formula; symmetry; case; functional; minimum direct G0W0 band gap (HSE06 starting point) [eV]; Eg^dir − Eg (HSE06+G0W0) [eV]
GeNb2Te4; P2_1/c; start: HSE06; G0W0 from HSE06; 0.60; 0.34